Calculated properties

Q: What does r2SCAN give for Sr6CaZr(BO3)6 (R-3)?
A: The unit-cell volume (hexagonal axes) is 1225 Å³ and the number of formula units Z is 3.

Task: estimate the PBEsol result for Zn2Ga3Ge5 (P-3m1).
Answer: conventional cell volume 418.0 Å³, number of atoms in the cell 20 and volume per atom 20.90 Å³